Simulation summary

Compound & Symmetry & System & Theory & Remark & Result \\
\hline
In5NP2Sb2 & R3m & (11-20) surface plane, thickness t = 6.3 Å & r2SCAN+SOC & doubtful: the cells may differ in a second way, such as a distortion that only some of them made, so their differences needn't come from the stated change & surface ionization energy 5.1 eV \\
HfZr2Se6 & P-31c & ε_biax = +2% in the (0001) plane & PET-MAD-S 1.6+D3(BJ) (machine-learned potential) & - & energy relative to the unstrained cell 8.068 meV/atom; mean in-plane stress, positive in tension 2.511 GPa \\
MgRu2O6 & P-31m & for T = 300 K & DFT (r2SCAN) & - & median free path (heat carriers) 18 nm; median speed (heat carriers) 3.0 km/s; median lifetime (heat carriers) 5.7 ps \\
CsK2Mn(PO4)2 & C2/m & - & r2SCAN+U & - & field gradient Vzz (Cs) -6.03 ×10²¹ V/m²; field gradient's asymmetry (Cs) 0.40; quadrupole coupling size (Cs) 0.500 MHz; highest NQR line (Cs) 0.105 MHz; field gradient Vzz (K) -0.33 ×10²¹ V/m²; field gradient's asymmetry (K) 0.44 \\
Hf2TiS4Se2 & P3m1 & - & TASK & doubtful & mean electron effective mass 1.03 electron masses \\
Rb3BiSe3 & P2_13 & - & r2SCAN+rVV10 & - & mean Bader charge (Rb) 0.79 e; mean Bader charge (Bi) 0.85 e; mean Bader charge (Se) -1.08 e \\
Hf2CdC & P6_3/mmc & spin-orbit: if heavy & the bands' velocities (r2SCAN, with PBEsol's spin-orbit correction) & - & plasma energy in r2SCAN 4.39 eV \\
Ag2Zn5Ga5 & C2/m & - & DFT (r2SCAN) & - & resistivity times mean free path along worst axis 16.8 ×10⁻¹⁶ Ω m² \\
AuAsS & Pca2_1 & Se(S) center, optimal growth conditions for forming the defect & r2SCAN+rVV10 with HSE06 band edges & - & formation energy with Fermi level in mid gap -0.01 eV \\
ScFe4As12 & Im-3 & - & DFT (r2SCAN) & - & states at the Fermi level per eV per atom of its element (Sc 3d) 0.33; states at the Fermi level per eV per atom of its element (Fe 3d) 0.59; states at the Fermi level per eV per atom of its element (As 4s) 0.009; states at the Fermi level per eV per atom of its element (As 4p) 0.10 \\
La5AuSe4 & Immm & - & r2SCAN+rVV10 & - & states at the Fermi level 0.66 per eV per atom \\
GdIrO3 & R-3 & - & DFT (r2SCAN) & - & density 10.20 g/cm³; energy above competing phases 269 meV/atom; cohesive energy 5.98 eV/atom \\
zircon-type hafnium orthosilicate & - & (P(Si)–N(O)) defect complex & hybrid DFT (HSE06) & N_O–P_Si(+6) may not be converged; N_O–P_Si(+5) may not be converged; the host may rearrange around N_O–P_Si(+6) & transition level above valence band (+6/+5) 0.29 eV; transition level below conduction band (+6/+5) 6.95 eV \\
Y3Mg3IrCuAg & P-6 & - & DFT (r2SCAN) & - & electrons per atom (filled shells, Y 4d) 2.3; band centre from the Fermi level (filled shells, Y 4d) -1.97 eV; electrons per atom (filled shells, Ir 5d) 8.2; band centre from the Fermi level (filled shells, Ir 5d) -2.62 eV; electrons per atom (filled shells, Cu 3d) 9.8; band centre from the Fermi level (filled shells, Cu 3d) -3.19 eV \\
digallium triselenide & C2/m & sheet, 1 monolayer & HISS & - & mean electron effective mass 0.20 electron masses \\
AgPtO2 & P2/m & - & DFT (r2SCAN) & - & electron mass (along b) 0.40 m_e; electron mass (at 14° from the normal to the bc plane) 0.55 m_e; electron mass (at 14° from c) 2.4 m_e \\